Computed values

MACE-MPA-0 (machine-learned potential) gives HgZnSSe (space group R3m) a unit cell volume (hexagonal axes) of 304.1 Å³, a number of atoms in the cell of 12 and a volume per atom of 25.34 Å³.

DFT (PBEsol) predicts that Sr2ScTaO6 (space group P4/mmm) has a unit cell volume of 132.1 Å³ and a number of formula units Z of 1.

HSE06 hybrid DFT predicts that CuAuZnGeS4 (space group I-4) has a cell volume (16 atoms) of 321.8 Å³.

optB88-vdW gives Ag2AuTlTiS4 (space group P-42m) a unit cell volume of 235.1 Å³ and a number of atoms in the cell of 9.

vdW-DF-cx predicts that Hf2Br6Cl (space group C2/m) has a unit cell volume (Z = 4) of 1091 Å³ and a volume per atom of 30.30 Å³.

mBEEF gives ZnTaNi2 (space group P4/mmm) a unit-cell volume of 50.42 Å³, a number of formula units Z of 1 and a volume per atom of 12.60 Å³.

r2SCAN meta-GGA gives Gd15TiO24 (space group R-3) a unit cell volume (hexagonal axes) of 1850 Å³, a number of formula units Z of 3 and a volume per atom of 15.42 Å³.

LDA+U predicts that HfWO5 (space group I4mm) has a volume of the unit cell of 264.5 Å³, a number of formula units Z of 2 and a volume per atom of 18.89 Å³.

RPBE predicts that Tm2ZnS4 (space group Pnma) has a conventional cell volume of 678.4 Å³ and a number of formula units Z of 4.

PW91 predicts that Hf2ZrC2N (space group P-3m1) has a unit cell volume of 75.15 Å³ and a number of atoms in the cell of 6.

DFT (PBEsol) gives TaZrTi2Si8 (space group Amm2) a unit-cell volume of 351.8 Å³ and a number of formula units Z of 2.

HSE06 hybrid DFT predicts that Mn3ZnS2Te2 (space group Pm) has a unit cell volume of 209.4 Å³ and a number of atoms in the cell of 8.

r2SCAN meta-GGA gives ScGaAl8N10 (space group Cm) a unit cell volume of 435.3 Å³ and a number of formula units Z of 2.

r2SCAN meta-GGA gives TiO2 (space group P63/mmc) a unit-cell volume (12 atoms) of 292.2 Å³.

r2SCAN meta-GGA predicts that Sn (space group R-3m) has a volume of the unit cell (hexagonal axes) of 244.5 Å³ and a number of atoms in the cell of 9.

r²SCAN+rVV10 gives As2O3Te2Cl8 (space group P-3) a unit-cell volume (60 atoms) of 1654 Å³.

r²SCAN+D3(BJ)-ATM predicts that TiSnSb (space group Fddd) has a volume of the conventional unit cell (48 atoms) of 1032 Å³ and a volume per atom of 21.50 Å³.

r²SCAN+rVV10 predicts that (CH7N4)(C3H2O5N5) (space group P-1) has a conventional cell volume of 468.7 Å³ and a number of formula units Z of 2.

MS-PBEl gives CrMg6 (space group Fm-3m) (remark: not the ground state) a unit cell volume (Z = 4) of 668.9 Å³.

rev-vdW-DF2 predicts that WO3 (space group Pm-3m) has a unit cell volume of 54.85 Å³, a number of atoms in the cell of 4 and a volume per atom of 13.71 Å³.

PET-OMat-S (machine-learned potential) gives H4MnSb3NS6 (space group R3) a cell volume V (hexagonal axes, 45 atoms) of 887.7 Å³ and a volume per atom of 19.73 Å³.

PET-MAD-S 1.6 (machine-learned potential) gives NbMoGe4 (space group C2/m) a volume of the conventional unit cell (12 atoms) of 187.3 Å³.

DFT (PBE) gives BaSrTi2O6 (space group P4/mmm) a cell volume V (10 atoms) of 127.5 Å³ and a volume per atom of 12.75 Å³.

rev-vdW-DF2 predicts that anti-ReO3 Cu3N has a volume of the unit cell (Z = 1) of 56.68 Å³.